Simulation summary

According to r2SCAN+rVV10, Sc2CsAsS2 (P-3m1) has a volume of the unit cell (Z = 1) of 142.9 Å³.
At the DFT (r2SCAN) level, InPd8Ge2 (C2/m) shows a volume of the unit cell (Z = 2) of 351.8 Å³.
At the r2SCAN+rVV10 level, WV2TiSb4O20 (P2) shows a volume of the unit cell (28 atoms) of 340.8 Å³.
According to DFT (r2SCAN), ScZnPO (R-3m) has a volume of the unit cell (hexagonal axes, Z = 6) of 351.8 Å³.
According to SCAN, Cs2K2BeAs2 (R-3m) has a volume of the unit cell (hexagonal axes, Z = 3) of 819.4 Å³.
According to DFT (PBEsol), Ru3As2 (P-3m1) has a volume of the unit cell of 74.90 Å³, a number of formula units Z of 1 and a volume per atom of 14.98 Å³.
At the DFT (PBEsol) level, ZnSr2S3 (Pnma) shows a volume of the unit cell (Z = 4) of 546.5 Å³.
According to r2SCAN+rVV10, Fe5AsN4 (P-3m1) has a volume of the unit cell of 118.4 Å³, a number of formula units Z of 1 and a volume per atom of 11.84 Å³.
According to DFT (PBEsol), Na4Fr4Te3Se (I4mm) has a volume of the unit cell (24 atoms) of 925.0 Å³.
According to DFT (r2SCAN), Zn4Ge5As6Po (F-43m) has a volume of the unit cell of 1515 Å³ and a number of formula units Z of 4.
According to DFT (r2SCAN), Al2Mn2MoSi4 (C222) has a volume of the unit cell (Z = 2) of 225.2 Å³.
According to HSE06+D3, C2H12F6N6Ti (C2/m) has a volume of the unit cell of 517.2 Å³, a number of formula units Z of 2 and a volume per atom of 9.577 Å³.
According to r2SCAN+D3(BJ), Hf3S4Te2 (P3m1) has a volume of the unit cell of 223.5 Å³ and a number of formula units Z of 1.
According to DFT (r2SCAN), NiNbSi2 (P4/nmm) (remark: doubtful) has a volume of the unit cell of 109.7 Å³ and a number of formula units Z of 2.
At the PET-MAD-S 1.6 (machine-learned potential) level, AlGaSe3 (C2/m) shows a volume of the unit cell of 449.0 Å³ and a number of atoms in the cell of 20.
According to r2SCAN+rVV10, GaP3N6 (P212121) has a volume of the unit cell (40 atoms) of 438.8 Å³.
According to r2SCAN+rVV10, gold triiodide (AuI3) (P-1) has a volume of the unit cell (8 atoms) of 299.9 Å³ and a volume per atom of 37.49 Å³.
At the PET-OMat-S (machine-learned potential) level, Zn3Hg2SeS2Te2 (Cm) shows a volume of the unit cell (20 atoms) of 540.6 Å³.
According to DFT (r2SCAN), InCeNSe2 (P4/nmm) has a volume of the unit cell (10 atoms) of 219.1 Å³ and a volume per atom of 21.91 Å³.
According to DFT (PBEsol), Y2SbTe (Fd-3m) has a volume of the unit cell of 1822 Å³ and a number of formula units Z of 16.
At the hybrid DFT (HSE06) level, Pd5Mo3 (Pmm2) shows a volume of the unit cell of 120.6 Å³, a number of formula units Z of 1 and a volume per atom of 15.07 Å³.
According to SevenNet-0+D3(BJ) (machine-learned potential), LaY5Nb2O14 (C2/m) has a volume of the unit cell (Z = 2) of 591.8 Å³.
According to MACE-MPA-0 (machine-learned potential), pentaniobium trisilicide (Nb5Si3) (P63/mcm) has a volume of the unit cell of 261.5 Å³ and a number of atoms in the cell of 16.
At the MACE-MPA-0 (machine-learned potential) level, SnMnTl2Te4 (I-42m) shows a volume of the unit cell (Z = 2) of 549.0 Å³.
According to r2SCAN+SOC, Hf3NbRu2Zn2 (I4mm) has a volume of the unit cell of 270.6 Å³, a number of atoms in the cell of 16 and a volume per atom of 16.91 Å³.
According to rigid-ion Morse (force field), Sn3Zn2Mg2GeO12 (R3) has a volume of the unit cell (hexagonal axes, 60 atoms) of 657.1 Å³ and a volume per atom of 10.95 Å³.
According to DFT (PBEsol), bismuth monotelluride (BiTe) (Fm-3m) has a volume of the unit cell (8 atoms) of 261.9 Å³.
According to DFT (r2SCAN), BiCu4Ag2AsSe8 (Amm2) has a volume of the unit cell of 764.3 Å³ and a number of atoms in the cell of 32.
According to DFT (PBE), Cd2SeTe (P3m1) has a volume of the unit cell of 132.0 Å³ and a number of formula units Z of 1.
At the r2SCAN+U level, Cr4Ca3SrO8 (P4/mmm) shows a volume of the unit cell of 200.0 Å³ and a number of formula units Z of 1.
At the DFT (PBEsol) level, zinc phosphide (Zn3P2) (P-3m1) shows a volume of the unit cell (Z = 1) of 80.82 Å³.
According to DFT (PBEsol), BiF3 (P63/mmc) has a volume of the unit cell (8 atoms) of 102.3 Å³.